Computed values

- AlInSr₂S₅ (space group Cmc2₁), conduction electrons: HSE06 with spin–orbit coupling maximum power factor divided by relaxation time at 300 K with a Seebeck coefficient magnitude of at least 100 μV/K 2.6 ×10¹⁰ W/(m K² s)
- Tl₂GeS₃ (space group P-1), conduction electrons: r2SCAN with spin–orbit coupling maximum PF/τ at 300 K 16 ×10¹⁰ W/(m K² s), maximum PF/τ at 600 K 33 ×10¹⁰ W/(m K² s), maximum PF/τ at 900 K 40 ×10¹⁰ W/(m K² s)
- InAg₅F₈ (space group C2/m), conduction electrons: HSE06 with spin–orbit coupling maximum PF/τ at 300 K 2.9 ×10¹⁰ W/(m K² s), maximum PF/τ at 600 K 8.3 ×10¹⁰ W/(m K² s), maximum PF/τ at 900 K 15 ×10¹⁰ W/(m K² s)
- BaP₁₀ (space group Cmc2₁), mobile holes (h⁺): r2SCAN with spin–orbit coupling maximum PF/τ at 300 K 9.1 ×10¹⁰ W/(m K² s), maximum PF/τ at 600 K 17 ×10¹⁰ W/(m K² s), maximum PF/τ at 900 K 22 ×10¹⁰ W/(m K² s)
- Cu2In2Te3S (space group C2), holes: HSE06 with spin–orbit coupling maximum power factor divided by relaxation time at 300 K with a Seebeck coefficient magnitude of at least 100 μV/K 5.2 ×10¹⁰ W/(m K² s), maximum power factor divided by relaxation time at 600 K with a Seebeck coefficient magnitude of at least 100 μV/K 19 ×10¹⁰ W/(m K² s)
- NaSr₃Be₃B₃O₉F₄ (space group R3m), mobile holes (h⁺): r2SCAN with spin–orbit coupling maximum PF/τ at 300 K 7.6 ×10¹⁰ W/(m K² s), maximum PF/τ at 600 K 13 ×10¹⁰ W/(m K² s), maximum PF/τ at 900 K 13 ×10¹⁰ W/(m K² s)
- CoNbSi (space group Pnma), mobile holes (h⁺): r2SCAN with spin–orbit coupling (remark: The undoped crystal's own electrons and holes change the coefficient by 10 μV/K or more up to 10²¹ per cm³ at 300 K, up to 10²¹ at 600 K and up to 10²¹ at 900 K, and the second set's often at heavier doping and lower temperature too. Those values, of which some even have their sign reversed, hang on the overlap, and on giving electrons and holes the same relaxation time) maximum PF/τ at 300 K 0.46 ×10¹⁰ W/(m K² s), maximum PF/τ at 600 K 0.44 ×10¹⁰ W/(m K² s), maximum PF/τ at 900 K 0.35 ×10¹⁰ W/(m K² s)
- CuAg₂SbSe₄ (space group I-42m), conduction electrons: r2SCAN with spin–orbit coupling (remark: The undoped crystal's own electrons and holes change the coefficient by 10 μV/K or more up to 10²⁰ per cm³ at 300 K, up to 10²⁰ at 600 K and up to 10²¹ at 900 K, and the second set's often at heavier doping and lower temperature too. Those values, of which some even have their sign reversed, hang on the overlap, and on giving electrons and holes the same relaxation time. r2SCAN can close a real gap) maximum PF/τ at 300 K 3.5 ×10¹⁰ W/(m K² s), maximum PF/τ at 600 K 13 ×10¹⁰ W/(m K² s), maximum PF/τ at 900 K 17 ×10¹⁰ W/(m K² s)
- SnBa₂OF₆ (space group Cc), conduction electrons: r2SCAN with spin–orbit coupling maximum PF/τ at 300 K 3.4 ×10¹⁰ W/(m K² s), maximum PF/τ at 600 K 9.3 ×10¹⁰ W/(m K² s), maximum PF/τ at 900 K 16 ×10¹⁰ W/(m K² s)
- SnGa₂CaO₆ (space group R-3), conduction electrons: r2SCAN with spin–orbit coupling maximum PF/τ at 300 K 2.5 ×10¹⁰ W/(m K² s), maximum PF/τ at 600 K 7.0 ×10¹⁰ W/(m K² s), maximum PF/τ at 900 K 13 ×10¹⁰ W/(m K² s)
- Zn4TeSe2S (space group I-42m), holes: r2SCAN with spin–orbit coupling maximum power factor divided by relaxation time at 300 K with a Seebeck coefficient magnitude of at least 100 μV/K 6.9 ×10¹⁰ W/(m K² s), maximum power factor divided by relaxation time at 600 K with a Seebeck coefficient magnitude of at least 100 μV/K 23 ×10¹⁰ W/(m K² s)
- BaGe₂F₆ (space group C2/c), mobile holes (h⁺): HSE06 with spin–orbit coupling maximum PF/τ at 300 K 6.5 ×10¹⁰ W/(m K² s), maximum PF/τ at 600 K 11 ×10¹⁰ W/(m K² s), maximum PF/τ at 900 K 13 ×10¹⁰ W/(m K² s)
- AlScO₃ (space group P2₁/m), conduction electrons: r2SCAN with spin–orbit coupling maximum PF/τ at 300 K 9.0 ×10¹⁰ W/(m K² s), maximum PF/τ at 600 K 17 ×10¹⁰ W/(m K² s), maximum PF/τ at 900 K 24 ×10¹⁰ W/(m K² s)
- AsSeS (space group C2/m), mobile holes (h⁺): HSE06 with spin–orbit coupling maximum PF/τ at 300 K 33 ×10¹⁰ W/(m K² s), maximum PF/τ at 600 K 80 ×10¹⁰ W/(m K² s), maximum PF/τ at 900 K 110 ×10¹⁰ W/(m K² s)
- SrCuTaS4 (space group P21/m), electrons: r2SCAN with spin–orbit coupling maximum PF/τ at 300 K 15 ×10¹⁰ W/(m K² s), maximum PF/τ at 600 K 19 ×10¹⁰ W/(m K² s), maximum PF/τ at 900 K 19 ×10¹⁰ W/(m K² s)
- SrY2O4 (space group Cmcm), electrons: r2SCAN with spin–orbit coupling maximum PF/τ at 300 K 4.2 ×10¹⁰ W/(m K² s), maximum PF/τ at 600 K 11 ×10¹⁰ W/(m K² s), maximum PF/τ at 900 K 21 ×10¹⁰ W/(m K² s)
- LiSi₂B (space group P4₂/nmc), conduction electrons: HSE06 with spin–orbit coupling maximum PF/τ at 300 K 42 ×10¹⁰ W/(m K² s), maximum PF/τ at 600 K 89 ×10¹⁰ W/(m K² s), maximum PF/τ at 900 K 110 ×10¹⁰ W/(m K² s)
- FeSi₄P₄ (space group P1), conduction electrons: r2SCAN with spin–orbit coupling (remark: The undoped crystal's own electrons and holes change the coefficient by 10 μV/K or more up to 10¹⁸ per cm³ at 900 K, and the second set's often at heavier doping and lower temperature too. Those values hang on the gap, and on giving electrons and holes the same relaxation time. r2SCAN usually makes a gap too narrow. HSE06 gives these bands a gap of 1.76 eV) maximum PF/τ at 300 K 13 ×10¹⁰ W/(m K² s), maximum PF/τ at 600 K 35 ×10¹⁰ W/(m K² s), maximum PF/τ at 900 K 66 ×10¹⁰ W/(m K² s)
- AgB₃O₅ (space group Pna2₁), mobile holes (h⁺): HSE06 with spin–orbit coupling (remark: The holes are so heavy that they may hop rather than move in bands, which the calculation assumes) maximum PF/τ at 300 K 6.7 ×10¹⁰ W/(m K² s), maximum PF/τ at 600 K 7.9 ×10¹⁰ W/(m K² s), maximum PF/τ at 900 K 7.7 ×10¹⁰ W/(m K² s)
- La₃SbO₇ (space group Cmcm), conduction electrons: r2SCAN with spin–orbit coupling maximum PF/τ at 300 K 3.3 ×10¹⁰ W/(m K² s), maximum PF/τ at 600 K 8.7 ×10¹⁰ W/(m K² s), maximum PF/τ at 900 K 15 ×10¹⁰ W/(m K² s)
- Be₁₇Zr₂ (space group R-3m), mobile holes (h⁺): r2SCAN with spin–orbit coupling (remark: The undoped crystal's own electrons and holes change the coefficient by 10 μV/K or more up to 10²¹ per cm³ at 300 K, up to 10²¹ at 600 K and up to 10²¹ at 900 K, and the second set's often at heavier doping and lower temperature too. Those values hang on the overlap, and on giving electrons and holes the same relaxation time) maximum PF/τ at 300 K 0.84 ×10¹⁰ W/(m K² s), maximum PF/τ at 600 K 1.1 ×10¹⁰ W/(m K² s), maximum PF/τ at 900 K 1.3 ×10¹⁰ W/(m K² s)
- Sr5CaSe6 (space group C2/m), electrons: r2SCAN with spin–orbit coupling maximum PF/τ at 300 K 10 ×10¹⁰ W/(m K² s), maximum PF/τ at 600 K 28 ×10¹⁰ W/(m K² s), maximum PF/τ at 900 K 48 ×10¹⁰ W/(m K² s)
- GeSb₂Te₄ (space group Pbam), mobile holes (h⁺): r2SCAN with spin–orbit coupling (remark: The undoped crystal's own electrons and holes change the coefficient by 10 μV/K or more up to 10¹⁸ per cm³ at 300 K, up to 10²⁰ at 600 K and up to 10²⁰ at 900 K, and the second set's often at heavier doping and lower temperature too. Those values, of which some even have their sign reversed, hang on the gap, and on giving electrons and holes the same relaxation time. r2SCAN usually makes a gap too narrow. HSE06 gives these bands a gap of 0.38 eV) maximum PF/τ at 300 K 16 ×10¹⁰ W/(m K² s), maximum PF/τ at 600 K 32 ×10¹⁰ W/(m K² s), maximum PF/τ at 900 K 41 ×10¹⁰ W/(m K² s)
- CuGaS2 (space group Pmn21), electrons: HSE06 with spin–orbit coupling maximum PF/τ at 300 K 1.7 ×10¹⁰ W/(m K² s), maximum PF/τ at 600 K 7.4 ×10¹⁰ W/(m K² s), maximum PF/τ at 900 K 20 ×10¹⁰ W/(m K² s)
- RhScTe (space group F-43m), conduction electrons: r2SCAN with spin–orbit coupling (remark: The undoped crystal's own electrons and holes change the coefficient by 10 μV/K or more up to 10¹⁹ per cm³ at 900 K, and the second set's often at heavier doping and lower temperature too. Those values hang on the gap, and on giving electrons and holes the same relaxation time. r2SCAN usually makes a gap too narrow. HSE06 gives these bands a gap of 0.91 eV) maximum PF/τ at 300 K 25 ×10¹⁰ W/(m K² s), maximum PF/τ at 600 K 63 ×10¹⁰ W/(m K² s), maximum PF/τ at 900 K 98 ×10¹⁰ W/(m K² s)
- CdCN₂ (space group R-3m), conduction electrons: HSE06 with spin–orbit coupling maximum PF/τ at 300 K 13 ×10¹⁰ W/(m K² s), maximum PF/τ at 600 K 39 ×10¹⁰ W/(m K² s), maximum PF/τ at 900 K 71 ×10¹⁰ W/(m K² s)
- ordered Mg₀.₇₅Cd₀.₂₅Te (space group P-4m2), conduction electrons: HSE06 with spin–orbit coupling maximum power factor divided by relaxation time at 900 K with a Seebeck coefficient magnitude of at least 100 μV/K 8.3 ×10¹⁰ W/(m K² s)
- TiSrO₃ (space group P2₁/m), mobile holes (h⁺): HSE06 with spin–orbit coupling maximum PF/τ at 300 K 17 ×10¹⁰ W/(m K² s), maximum PF/τ at 600 K 28 ×10¹⁰ W/(m K² s), maximum PF/τ at 900 K 30 ×10¹⁰ W/(m K² s)
- BiRuSe (space group P21/c), holes: HSE06 with spin–orbit coupling maximum PF/τ at 300 K 13 ×10¹⁰ W/(m K² s), maximum PF/τ at 600 K 34 ×10¹⁰ W/(m K² s), maximum PF/τ at 900 K 46 ×10¹⁰ W/(m K² s)
- double perovskite TaAlSr₂O₆ (space group Fm-3m), conduction electrons: r2SCAN with spin–orbit coupling maximum PF/τ at 300 K 9.1 ×10¹⁰ W/(m K² s), maximum PF/τ at 600 K 31 ×10¹⁰ W/(m K² s), maximum PF/τ at 900 K 53 ×10¹⁰ W/(m K² s)
- C₂₄H₂₀BRb (space group I-42m), mobile holes (h⁺): r2SCAN with spin–orbit coupling (remark: The holes are so heavy that they may hop rather than move in bands, which the calculation assumes) maximum PF/τ at 300 K 6.2 ×10¹⁰ W/(m K² s), maximum PF/τ at 600 K 5.1 ×10¹⁰ W/(m K² s), maximum PF/τ at 900 K 4.6 ×10¹⁰ W/(m K² s)
- N₂H₇GaF₄ (space group C2/m), mobile holes (h⁺): HSE06 with spin–orbit coupling maximum PF/τ at 300 K 16 ×10¹⁰ W/(m K² s), maximum PF/τ at 600 K 19 ×10¹⁰ W/(m K² s), maximum PF/τ at 900 K 20 ×10¹⁰ W/(m K² s)